{"formula": "Al₂TaC₃", "sg": "P3̄m1", "case": "-2% equibiaxial strain in (101̄0)", "xc": "r²SCAN", "lowest optical phonon frequency at Γ (imaginary shown as negative) [cm-1]": 74.24}
{"formula": "YInN₂", "sg": "I4₁/amd", "xc": "PET-OMAD-S+D3(BJ) (machine-learned potential)", "lowest optical phonon frequency at Γ (imaginary shown as negative) [cm-1]": 126.9, "orientation-averaged phonon thermal conductivity at 300 K [W/m-K]": 9.286, "phonon thermal conductivity perpendicular to the c-axis at 300 K [W/m-K]": 8.555, "κ_L along the c axis at 300 K [W/m-K]": 10.75, "average lattice thermal conductivity of the isotopically pure crystal at 300 K [W/m-K]": 9.291}
{"formula": "MgCuAs", "sg": "P6₃/mmc", "xc": "vdW-DF3-opt1", "lowest optical phonon frequency at Γ (imaginary shown as negative) [cm-1]": -89.33}
{"formula": "Cs₂RbTlCl₄", "sg": "I4/mmm", "case": "+2% axial strain in the [001] direction", "xc": "PBEsol", "lowest optical phonon frequency at Γ (imaginary shown as negative) [cm-1]": -49.12}
{"formula": "Y₂BiO₂", "sg": "I4/mmm", "xc": "rev-vdW-DF2", "lowest optical phonon frequency at Γ (imaginary shown as negative) [cm-1]": 61.16}
{"formula": "SrTa2S5O", "sg": "Cm", "xc": "r²SCAN", "lowest optical phonon frequency at Γ (imaginary shown as negative) [cm-1]": -46.40, "average ε_∞": 7.166, "long-wavelength refractive index n_∞ averaged over polarisation directions": 2.677}
{"formula": "Zn₂Sc₆O", "sg": "Fm3̄m", "case": "keeping the Mg₂Sc₆O lattice", "xc": "MACE-MPA-0 (machine-learned potential)", "lowest optical phonon frequency at Γ (imaginary shown as negative) [cm-1]": -70.56}
{"formula": "Tl₂H₂I₃Br", "sg": "Fmm2", "case": "-0.5% equibiaxial strain in (001)", "xc": "PET-MAD-S 1.6 (machine-learned potential)", "lowest optical phonon frequency at Γ (imaginary shown as negative) [cm-1]": 19.54}
{"formula": "YBS3", "sg": "C2/m", "case": "+2.25% biaxial strain in the (001) plane, other dimensions held", "xc": "PET-OMAD-S (machine-learned potential)", "lowest optical phonon frequency at Γ (imaginary shown as negative) [cm-1]": 94.51}
{"formula": "TiNb₃Co₇Cu", "sg": "R3m", "xc": "MACE-MPA-0 (machine-learned potential)", "lowest optical phonon frequency at Γ (imaginary shown as negative) [cm-1]": 64.44}
{"formula": "SbTeSe", "sg": "C2/m", "xc": "PET-OMAD-S (machine-learned potential)", "lowest optical phonon frequency at Γ (imaginary shown as negative) [cm-1]": 45.53}
{"formula": "Zn₃Ru", "sg": "P6₃/mmc", "xc": "HSE06", "lowest optical phonon frequency at Γ (imaginary shown as negative) [cm-1]": 71.80}
{"formula": "Cd₂OTe", "sg": "I4̄2d", "case": "+3% equibiaxial strain in (001)", "xc": "PET-OMat-S (machine-learned potential)", "lowest optical phonon frequency at Γ (imaginary shown as negative) [cm-1]": 45.27}
{"formula": "rock-salt VC", "sg": "Fm-3m", "case": "+2.25% shear strain between [110] and [001]", "xc": "HSE06", "lowest optical phonon frequency at Γ (imaginary shown as negative) [cm-1]": 554.6}
{"formula": "Li₂TlP", "sg": "Fm3̄m", "xc": "PBEsol", "lowest optical phonon frequency at Γ (imaginary shown as negative) [cm-1]": 59.22}
{"formula": "ZnTiN₂ (zinc titanium nitride)", "sg": "I4̄2d", "xc": "PBEsol", "lowest optical phonon frequency at Γ (imaginary shown as negative) [cm-1]": 151.8, "average ε_∞": 8.202, "long-wavelength refractive index n_∞ averaged over polarisation directions": 2.864, "n_e − n_o": 0.095}
{"formula": "In₃As₂", "sg": "R3̄m", "xc": "HSE12s", "lowest optical phonon frequency at Γ (imaginary shown as negative) [cm-1]": 53.12}
{"formula": "SrCa₂TeO₆", "sg": "R3̄", "xc": "r²SCAN", "lowest optical phonon frequency at Γ (imaginary shown as negative) [cm-1]": 145.0, "average ε_∞": 3.324, "long-wavelength refractive index n_∞ averaged over polarisation directions": 1.823, "n_e − n_o": 0.000}
{"formula": "AlB2-type zirconium diboride", "sg": "P6/mmm", "case": "-0.8% axial strain in the [11̄00] direction", "xc": "PBEsol", "lowest optical phonon frequency at Γ (imaginary shown as negative) [cm-1]": 459.4}
{"formula": "HfSb₂ (hafnium diantimonide)", "sg": "P4/nmm", "case": "+2.25% [110]/[001] shear strain", "xc": "PBEsol", "lowest optical phonon frequency at Γ (imaginary shown as negative) [cm-1]": 56.97}
{"formula": "Hf2ZrGa3Al6", "sg": "Fmmm", "case": "at 6 GPa", "xc": "PBEsol", "lowest optical phonon frequency at Γ (imaginary shown as negative) [cm-1]": 81.05}
{"formula": "CaF₂ (calcium fluoride)", "sg": "Fm3̄m", "case": "+3.38% [110]/[001] shear strain", "xc": "PBEsol", "lowest optical phonon frequency at Γ (imaginary shown as negative) [cm-1]": 232.7, "average ε_∞": 2.324, "long-wavelength refractive index n_∞ averaged over polarisation directions": 1.525, "experiment": "unstrained CaF2 (Fm-3m): electronic permittivity 2.04, refractive index 1.43 (typical value)"}
{"formula": "MgLa₂GeO₆", "sg": "R3̄", "xc": "r²SCAN", "lowest optical phonon frequency at Γ (imaginary shown as negative) [cm-1]": 42.44}
{"formula": "wurtzite Si₀.₅Ge₀.₅", "sg": "P6₃mc", "case": "at p = 1 GPa", "xc": "PBEsol", "lowest optical phonon frequency at Γ (imaginary shown as negative) [cm-1]": 64.78}
{"formula": "InB3P2As2", "sg": "Cm", "xc": "PET-OMAD-S (machine-learned potential)", "lowest optical phonon frequency at Γ (imaginary shown as negative) [cm-1]": 83.50}
{"formula": "ordered In₀.₅Ga₀.₅BN₂", "sg": "Amm2", "xc": "r²SCAN+D3(BJ)-ATM", "lowest optical phonon frequency at Γ (imaginary shown as negative) [cm-1]": 122.2, "average ε_∞": 5.892, "long-wavelength refractive index n_∞ averaged over polarisation directions": 2.427}
{"formula": "BiTeF", "sg": "P3m1", "xc": "r²SCAN+D3(BJ)", "lowest optical phonon frequency at Γ (imaginary shown as negative) [cm-1]": 73.86}
{"formula": "Hf₃TaCN₃", "sg": "P4/mmm", "xc": "MACE-MPA-0 (machine-learned potential)", "lowest optical phonon frequency at Γ (imaginary shown as negative) [cm-1]": 87.43}
{"formula": "MoVS₄", "sg": "P6̄m2", "xc": "rVV10", "lowest optical phonon frequency at Γ (imaginary shown as negative) [cm-1]": 29.65}
{"formula": "Zr₂RuHg", "sg": "P4/mmm", "xc": "HSE06", "lowest optical phonon frequency at Γ (imaginary shown as negative) [cm-1]": 78.83}
{"formula": "Pb6SSe5", "sg": "C2/m", "case": "+1% biaxial strain in the (100) plane, other dimensions held", "xc": "HSE06", "lowest optical phonon frequency at Γ (imaginary shown as negative) [cm-1]": -33.24}
{"formula": "NaRhS₂", "sg": "R3̄m", "xc": "r²SCAN", "lowest optical phonon frequency at Γ (imaginary shown as negative) [cm-1]": 133.7, "average ε_∞": 9.603, "long-wavelength refractive index n_∞ averaged over polarisation directions": 3.099}